- WOS (P4/nmm): DFT (PBEsol) D_calc 9.243 g/cm^3, mean nearest-neighbor separation 2.243 Å, cell length a 3.187 Å, lattice parameter c 8.202 Å, ⟨d⟩ from the W site to its 4 NNs 2.083 Å
- amorphous Ga0.63Al0.22Zn0.15O1.425: r²SCAN+rVV10 (remark: a learned potential made the glass) material density 4.828 g/cm^3, tensile modulus 120.054 GPa, mean cation coordination number 4.508, avg. bond length 1.882 Å, E_form -2.232 eV per atom
- antiperovskite Na3HSe: DFT (r2SCAN) D_calc 2.72 g/cm^3, E_hull (compound itself excluded from the hull) 24 meV per atom, cohesive energy per atom 2.47 eV per atom
- ThOs2P2 (P3_221): r²SCAN+rVV10 D_calc 12.52 g/cm^3, E_hull (compound itself excluded from the hull) 6 meV per atom, cohesive energy per atom 7.03 eV per atom
- CeCl3·7H2O (P-1): r²SCAN+rVV10 D_calc 2.37 g/cm^3; vs measured: density 2.25 g/cm³
- amorphous As0.11Sb0.19Te0.7: r²SCAN+rVV10 (remark: a learned potential made the glass) material density 5.805 g/cm^3, tensile modulus 20.881 GPa, average number of nearest neighbors per atom 2.533, avg. bond length 2.837 Å, E_form 0.058 eV per atom
- Au3InSn2 (I4/mmm): DFT (r2SCAN) (remark: elastically unstable) D_calc 11.3 g/cm^3
- BiGaTeO6 (P312): DFT (r2SCAN) D_calc 7.21 g/cm^3, E_hull (compound itself excluded from the hull) -26 meV per atom, cohesive energy per atom 4.19 eV per atom
- BaCaY4O8 (F-43m): DFT (r2SCAN) D_calc 4.683 g/cm^3, mean nearest-neighbor separation 2.299 Å, cell length a 9.787 Å, avg. distance from Ba to its 4 NNs 2.474 Å, avg. distance from Ca to its 4 NNs 2.336 Å
- Hf3Pt3Sb4 (I-43d): DFT (r2SCAN) D_calc 12.88 g/cm^3, E_hull (compound itself excluded from the hull) 105 meV per atom, cohesive energy per atom 5.43 eV per atom
- amorphous Zr65Ta29La6 oxide: r²SCAN+rVV10 (remark: a learned potential made the glass) material density 6.304 g/cm^3, tensile modulus 117.394 GPa, mean cation coordination number 6.376, avg. bond length 2.117 Å, E_form -3.469 eV per atom
- MoTeSe (R3m): r²SCAN+rVV10 D_calc 7.29 g/cm^3, E_hull (compound itself excluded from the hull) 25 meV per atom, cohesive energy per atom 4.24 eV per atom
- Li4C4Bi (P-3m1): DFT (r2SCAN) D_calc 3.71 g/cm^3, cohesive energy per atom 4.56 eV per atom, DOS(E_F) 0.233 per eV per atom
- Ti4As2O11 (C2/c): DFT (r2SCAN) D_calc 4.12 g/cm^3, E_hull (compound itself excluded from the hull) 31 meV per atom, cohesive energy per atom 5.97 eV per atom
- Ag2GaAlO4 (R-3m): DFT (r2SCAN) D_calc 7.20 g/cm^3, E_hull (compound itself excluded from the hull) 128 meV per atom, cohesive energy per atom 4.62 eV per atom
- BaMgAs2 (Imm2): DFT (r2SCAN) D_calc 4.72 g/cm^3, E_hull (compound itself excluded from the hull) 40 meV per atom, cohesive energy per atom 3.42 eV per atom, DOS(E_F) 0.12 per eV per atom
- LaPdO3 (R-3c): DFT (r2SCAN) D_calc 7.58 g/cm^3
- Ni7Cu4Sn3Sb5 (Amm2): DFT (r2SCAN) D_calc 8.82 g/cm^3, E_hull (compound itself excluded from the hull) 96 meV per atom, cohesive energy per atom 3.81 eV per atom, DOS(E_F) 0.45 per eV per atom
- amorphous Ge0.08Sb0.27Te0.08Se0.57: r²SCAN+rVV10 (remark: a learned potential made the glass) material density 4.989 g/cm^3, tensile modulus 18.363 GPa, average number of nearest neighbors per atom 2.503, avg. bond length 2.587 Å, E_form -0.164 eV per atom
- Ho2S3 (R-3c): r²SCAN+rVV10 D_calc 5.75 g/cm^3, E_hull (compound itself excluded from the hull) 25 meV per atom; vs measured: Ho2S3 (monoclinic, P21/m): density 5.92 g/cm³
- K5MnZrNbO5F6 (P-421m): r²SCAN+rVV10 D_calc 3.63 g/cm^3, E_hull (compound itself excluded from the hull) 10 meV per atom, cohesive energy per atom 5.20 eV per atom
- RuRhGa2 (P4/mmm): DFT (r2SCAN) D_calc 10.60 g/cm^3, mean nearest-neighbor separation 2.595 Å, cell length a 4.226 Å, lattice parameter c 3.013 Å, ⟨d⟩ from the Rh site to its 14 NNs 2.767 Å
- Ni4Pd6H (Cmmm): DFT (r2SCAN) D_calc 10.68 g/cm^3, cohesive energy per atom 4.12 eV per atom, DOS(E_F) 1.069 per eV per atom
- Nb4MoC2N3 (P-6m2): DFT (r2SCAN) D_calc 8.148 g/cm^3, mean nearest-neighbor separation 2.217 Å, cell length a 2.964 Å, lattice parameter c 14.30 Å, ⟨d⟩ from the Mo site to its 6 NNs 2.195 Å